Computed values

At the r²SCAN level, GdSn3 in Pm-3m shows a N(E$_F$) including spin-orbit coupling of 0.60 per eV per atom.